r2SCAN+rVV10 predicts that rhombohedral Rh2RuAl4 (R3m, rhombohedral) (ε_biax = +2% in the (0001) plane, all other strains zero) (remark: doubtful: the average over energy may be far from the value at the Fermi level itself, and can even change the other way) has a density of states within about 0.2 eV of the Fermi energy of 0.663 states/eV per atom.
PBEsol gives trigonal BaRh2O6 (P-31m, trigonal) a density of states within about 0.2 eV of the Fermi energy of 0.685 states/eV per atom, a Voigt–Reuss–Hill shear modulus of 33.48 GPa, a Young's modulus (Voigt–Reuss–Hill average) of 89.69 GPa, a C11 of 198.7 GPa, a C12 of 122.0 GPa and a C13 of 51.61 GPa.
r²SCAN predicts that tetragonal Ta5W4Ni (P4/mmm, tetragonal) has a density of states within about 0.2 eV of the Fermi energy of 0.807 states/eV per atom.
HSE06 gives orthorhombic AuCu3 (Pmmm, orthorhombic) a density of states within about 0.2 eV of the Fermi energy of 0.232 states/eV per atom and a mean Fermi velocity ⟨v_F⟩ of 11.74 10⁵ m/s.